First-principles data

With r²SCAN, we obtain for Mg2 Ni12 P7 in #147 a Ni 3d partial density of states at the Fermi level per eV per Ni atom of 0.75 and a P 3p partial density of states at the Fermi level per eV per P atom of 0.52. Calculations on Sr3MnN4 in P1 with r²SCAN yield a Sr 4d partial density of states at the Fermi level per eV per Sr atom of 0.083, a Mn 3d partial density of states at the Fermi level per eV per Mn atom of 0.81 and a N 2p partial density of states at the Fermi level per eV per N atom of 0.20. With r²SCAN, we obtain for NiAuSe4 in P2/m a Ni 3d partial density of states at the Fermi level per eV per Ni atom of 0.26, an Au 5d partial density of states at the Fermi level per eV per Au atom of 0.055 and a Se 4p partial density of states at the Fermi level per eV per Se atom of 0.26. Calculations on Co2 Cr1 Zn1 in #123 with r²SCAN yield a Cr 3d partial density of states at the Fermi level per eV per Cr atom of 0.87, a Co 3d partial density of states at the Fermi level per eV per Co atom of 0.48 and a Zn 3d partial density of states at the Fermi level per eV per Zn atom of 0.015. Calculations on Au4 K1 Sn6 in #70 with r²SCAN yield an Au 5d partial density of states at the Fermi level per eV per Au atom of 0.070, a Sn 5s partial density of states at the Fermi level per eV per Sn atom of 0.060 and a Sn 5p partial density of states at the Fermi level per eV per Sn atom of 0.35. With r²SCAN, we obtain for N1 Nb3 Rh1 in #63 a Nb 4d partial density of states at the Fermi level per eV per Nb atom of 0.92, a Rh 4d partial density of states at the Fermi level per eV per Rh atom of 0.69 and a N 2p partial density of states at the Fermi level per eV per N atom of 0.074. With r²SCAN, we obtain for Co5Pd in Cmmm a Co 3d partial density of states at the Fermi level per eV per Co atom of 0.85 and a Pd 4d partial density of states at the Fermi level per eV per Pd atom of 0.36. Calculations on Al4 Fe1 Ir5 in #123 with r²SCAN yield a Fe 3d partial density of states at the Fermi level per eV per Fe atom of 0.63, an Ir 5d partial density of states at the Fermi level per eV per Ir atom of 0.20 and an Al 3p partial density of states at the Fermi level per eV per Al atom of 0.043. Calculations on Cr1 Te6 Ti2 in #12 with r²SCAN+rVV10 yield a Cr 3d partial density of states at the Fermi level per eV per Cr atom of 0.17, a Ti 3d partial density of states at the Fermi level per eV per Ti atom of 0.30, a Te 5s partial density of states at the Fermi level per eV per Te atom of 0.004 and a Te 5p partial density of states at the Fermi level per eV per Te atom of 0.24. With r²SCAN, we obtain for Nb1 Ru1 Ta1 V1 in #216 a Ta 5d partial density of states at the Fermi level per eV per Ta atom of 0.31, a Nb 4d partial density of states at the Fermi level per eV per Nb atom of 0.33, a V 3d partial density of states at the Fermi level per eV per V atom of 0.75 and a Ru 4d partial density of states at the Fermi level per eV per Ru atom of 0.21. Calculations on Sc2Pt3Cu3 in Pmmm with r²SCAN yield a Sc 3d partial density of states at the Fermi level per eV per Sc atom of 0.44, a Pt 5d partial density of states at the Fermi level per eV per Pt atom of 0.19 and a Cu 3d partial density of states at the Fermi level per eV per Cu atom of 0.17. With r²SCAN, we obtain for Al1 Ru1 Ti6 in #12 a Ti 3d partial density of states at the Fermi level per eV per Ti atom of 1.00, a Ru 4d partial density of states at the Fermi level per eV per Ru atom of 0.22 and an Al 3p partial density of states at the Fermi level per eV per Al atom of 0.29. With r²SCAN, we obtain for RuPdAl2 in P4/mmm a Ru 4d partial density of states at the Fermi level per eV per Ru atom of 0.29, a Pd 4d partial density of states at the Fermi level per eV per Pd atom of 0.10 and an Al 3p partial density of states at the Fermi level per eV per Al atom of 0.12. With r²SCAN, we obtain for Al1 Co4 Sc1 in #216 a Sc 3d partial density of states at the Fermi level per eV per Sc atom of 0.34, a Co 3d partial density of states at the Fermi level per eV per Co atom of 1.38 and an Al 3p partial density of states at the Fermi level per eV per Al atom of 0.32. Calculations on Sr2Pd2Au in Immm with r²SCAN yield a Sr 4d partial density of states at the Fermi level per eV per Sr atom of 0.26, a Pd 4d partial density of states at the Fermi level per eV per Pd atom of 0.12 and an Au 5d partial density of states at the Fermi level per eV per Au atom of 0.065. Calculations on Fe1 Mn2 Pd8 in #12 with r²SCAN yield a Mn 3d partial density of states at the Fermi level per eV per Mn atom of 0.13, a Fe 3d partial density of states at the Fermi level per eV per Fe atom of 0.70 and a Pd 4d partial density of states at the Fermi level per eV per Pd atom of 0.34. With r²SCAN, we obtain for Pd1 Rh1 Sn4 in #123 a Rh 4d partial density of states at the Fermi level per eV per Rh atom of 0.41, a Pd 4d partial density of states at the Fermi level per eV per Pd atom of 0.19, a Sn 5s partial density of states at the Fermi level per eV per Sn atom of 0.099 and a Sn 5p partial density of states at the Fermi level per eV per Sn atom of 0.27. Calculations on Sr2Pd6ZnSi in C2/m with r²SCAN yield a Sr 4d partial density of states at the Fermi level per eV per Sr atom of 0.19, a Pd 4d partial density of states at the Fermi level per eV per Pd atom of 0.16, a Zn 3d partial density of states at the Fermi level per eV per Zn atom of 0.007 and a Si 3p partial density of states at the Fermi level per eV per Si atom of 0.63. With r²SCAN, we obtain for FeRuRh4 in Pmmm a Fe 3d partial density of states at the Fermi level per eV per Fe atom of 0.61, a Ru 4d partial density of states at the Fermi level per eV per Ru atom of 1.03 and a Rh 4d partial density of states at the Fermi level per eV per Rh atom of 1.04. Calculations on Mn2AgAu6 in C2/m with r²SCAN yield a Mn 3d partial density of states at the Fermi level per eV per Mn atom of 0.29, an Ag 4d partial density of states at the Fermi level per eV per Ag atom of 0.048 and an Au 5d partial density of states at the Fermi level per eV per Au atom of 0.067. With r²SCAN, we obtain for Cr2 Fe1 Ir9 in #123 a Cr 3d partial density of states at the Fermi level per eV per Cr atom of 0.71, a Fe 3d partial density of states at the Fermi level per eV per Fe atom of 0.47 and an Ir 5d partial density of states at the Fermi level per eV per Ir atom of 0.71. With r²SCAN, we obtain for Cu4TeS3 in Pmn21 a Cu 3d partial density of states at the Fermi level per eV per Cu atom of 0.48, a Te 5s partial density of states at the Fermi level per eV per Te atom of 0.011, a Te 5p partial density of states at the Fermi level per eV per Te atom of 1.33 and a S 3p partial density of states at the Fermi level per eV per S atom of 0.67. Calculations on Au4InSb2 in P-1 with r²SCAN yield an Au 5d partial density of states at the Fermi level per eV per Au atom of 0.10, an In 5s partial density of states at the Fermi level per eV per In atom of 0.11, an In 5p partial density of states at the Fermi level per eV per In atom of 0.33, a Sb 5s partial density of states at the Fermi level per eV per Sb atom of 0.046 and a Sb 5p partial density of states at the Fermi level per eV per Sb atom of 0.56. Calculations on Mo3AlB4 in Pmmm with r²SCAN yield a Mo 4d partial density of states at the Fermi level per eV per Mo atom of 0.72, an Al 3p partial density of states at the Fermi level per eV per Al atom of 0.089 and a B 2p partial density of states at the Fermi level per eV per B atom of 0.068.